Computed values

IrSbAs (P2_1/c) | PET-OMAD-S (machine-learned potential) | G_H: 79.10 GPa | Hill-averaged Young's modulus: 199.4 GPa | ν (Hill average): 0.261 | longitudinal acoustic velocity (polycrystalline average): 4.722 km s⁻¹ | aggregate shear-wave velocity V_S: 2.687 km s⁻¹ | Debye temperature from elastic constants: 329.5 K
Co2ZrSi2 (I4/mmm) | r2SCAN meta-GGA | elastic stiffness c33: 356.6 GPa | elastic stiffness c44: 129.3 GPa | ν (Hill average): 0.239 | longitudinal acoustic velocity (polycrystalline average): 7.443 km s⁻¹ | aggregate shear-wave velocity V_S: 4.356 km s⁻¹ | Debye temperature from elastic constants: 607.3 K
GdAg14Cd6InSn6Te14Se14 (P1) | r2SCAN+rVV10 | K_0: 40 GPa
Cu2BeSiS4 (I-42m), Al on Be's site, in the growth that favours it most | r2SCAN with HSE06 band edges | charge-state +1 formation energy (E_F at the VB maximum): -0.32 eV | charge-state -1 formation energy (E_F at the VB maximum): 4.11 eV
FeRhCu (P4/nmm) | r2SCAN meta-GGA | partial DOS of Fe 3d states at E_F per eV and Fe atom: 0.39 | partial DOS of Rh 4d states at E_F per eV and Rh atom: 0.58 | partial DOS of Cu 3d states at E_F per eV and Cu atom: 0.17
C9H9ClN2O2 (P-1) | HSE06+D3(BJ) | calculated lowest direct bandgap: 3.581 eV | reciprocal of the direction-averaged inverse hole effective mass: 3.019 m0
Y3VO5(OH)3 (P2_1/m), (12-1) facet, top layer H (out of O3H2), then OH, O3H (out of O3H2) and VO, from the bulk band edges | r2SCAN+U | surface EA: 2.05 eV
Ta2RhGa3 (P6_3/mmc) | r2SCAN meta-GGA | electric field gradient V_zz at Ga: -5.70 ×10²¹ V/m² | asymmetry parameter η of the Ga EFG tensor: 0.60 | absolute value of the nuclear quadrupole coupling constant of gallium: 23.6 MHz | highest Ga NQR frequency: 12.5 MHz
PtZn3 (Pmmn) | r2SCAN meta-GGA | ε_2^inter(0.5 eV): 50 | ε_2^inter(0.75 eV): 45 | ε_2^inter(1 eV): 42 | ε_2^inter(1.25 eV): 30 | ε_2^inter(1.5 eV): 24 | ε_2^inter(2 eV): 12
Ca2MgTcO6 (P2_1/c) | r2SCAN meta-GGA | on-site magnetic moment m_Tc: 0.55 μ_B
KNaSiF6 (Pnma) | r2SCAN meta-GGA | electric field gradient V_zz at K: -1.32 ×10²¹ V/m² | asymmetry parameter η of the K EFG tensor: 0.54 | absolute value of the nuclear quadrupole coupling constant of potassium: 1.92 MHz | highest K NQR frequency: 1.01 MHz | electric field gradient V_zz at Na: -0.67 ×10²¹ V/m² | asymmetry parameter η of the Na EFG tensor: 0.59
AgZnPdF6 (C2/c) | r2SCAN meta-GGA (remark: without LO-TO splitting) | highest-frequency Γ mode without LO–TO splitting: 519 cm^-1
corundum (Al2O3), complex of Al-site C and Al-site La | HSE06 hybrid DFT (remark: C_Al–La_Al(-4) has rearranged away from the named sites; the host may rearrange around C_Al–La_Al(-4); C_Al–La_Al(-4) may not be converged; C_Al–La_Al(-5) can rearrange into a lower defect; C_Al–La_Al(-5) has rearranged away from the named sites; the host may rearrange around C_Al–La_Al(-5); C_Al–La_Al(-5) may not be converged) | (4−/5−) defect level above the top of the valence band: 6.75 eV | (4−/5−) defect level below the bottom of the conduction band: 1.35 eV
Mg2TeSe (R3m), Te-site Sb | the study of a defect (r2SCAN+rVV10, along one configuration coordinate) | full width at half-maximum (FWHM) of the defect-related PL band at 300 K: 0.37 eV | defect electron-phonon coupling strength (Huang-Rhys S): 16.4
ZnScAlS4 (Imma) | r2SCAN meta-GGA | distance to the convex hull: 38 meV atom⁻¹ | cohesive energy per atom: 4.48 eV per atom | calculated density: 3.26 g cm⁻³
OsVO4 (I4_1md) | r2SCAN+U | K_0: 234 GPa
TaMo5 (P4/mmm) | r2SCAN meta-GGA | phonon-limited in-plane resistivity ρ_ab at 300 K: 5.416 micro-ohm cm | c-axis electron-phonon resistivity at 300 K: 6.039 micro-ohm cm | EPC constant λ: 0.296 | electron MFP at 300 K: 15.98 nm
InAl2As3 (Cc), As interstitial | r2SCAN+rVV10 with HSE06 band edges (remark: further charges may be stable) | ZPL (e⁻ capture at q = 0): 1.18 eV | reorganization energy for electron capture by the q = 0 defect: 0.54 eV | emission peak energy for radiative electron capture in charge state 0: 0.64 eV | full width at half maximum of the emission band at 300 K for electron capture at charge 0: 0.40 eV
BaY2MgO5 (Immm) | r2SCAN meta-GGA | electron Fröhlich coupling constant: 2.90 | stabilisation energy of the electron polaron: 171 meV | polaron-renormalized electron effective mass: 1.4 m0 | average longitudinal optical (LO) phonon energy: 57 meV
Ta3NbS6 (P6322) | r2SCAN meta-GGA | K_0: 109 GPa
PrSCl (P21/c) | r2SCAN+rVV10 | CBM effective mass: 1.10 m0
MnGeF6 (Fm-3m), gap: HSE06, wavelength: 193, thickness: 500 | r2SCAN+U with independent particles and HSE06's gap, where absorption reaches 1 per μm (remark: 0.76 eV above the gap) | photon energy at α = 1 × 10⁴ cm⁻¹: 5.71 eV
BiAl(BO3)2 (C2) | HSE06 hybrid DFT | calculated VBM–CBM gap: 5.55 eV
In0.3125Al0.6875N/In0.125Al0.875N on GaN(10−10) | HSE06+SOC (remark: this method failed a lab check: barrier for holes) | valence band offset E_v(first layer) − E_v(second layer): 0.415 eV